Calculated properties

orthorhombic Sn₂ZrBa₃O₉ (No. 65) was studied in DFT (PBE), where its unit-cell volume equals 442.7 Å³ and its number of atoms in the cell equals 30.
hexagonal GaYSi (No. 194) was studied in DFT (r2SCAN), where its volume of the conventional unit cell (Z = 4) equals 235.1 Å³.
Within MACE-MPA-0 (machine-learned potential), cubic Ga₄LaCa (No. 216) is found to have a conventional cell volume (24 atoms) of 510.7 Å³.
trigonal BiSnAu₂ (No. 164) was studied in DFT (PBEsol), where its unit-cell volume equals 191.3 Å³, its number of atoms in the cell equals 8 and its volume per atom equals 23.91 Å³.
monoclinic YKP₂O₇ (No. 15) was studied in DFT (r2SCAN), where its unit cell volume (Z = 4) equals 645.5 Å³.
K3VO3Se (R3c) was studied in DFT (r2SCAN), where its unit cell volume (hexagonal axes) equals 1069 Å³, its number of atoms in the cell equals 48 and its volume per atom equals 22.28 Å³.
Within DFT (r2SCAN), orthorhombic SnTa₂Se₄ (No. 44) is found to have a volume of the unit cell (Z = 2) of 335.7 Å³.
Within DFT (PBEsol), orthorhombic Ni₂GeSi (No. 26) is found to have a unit-cell volume of 99.80 Å³, a number of atoms in the cell of 8 and a volume per atom of 12.47 Å³.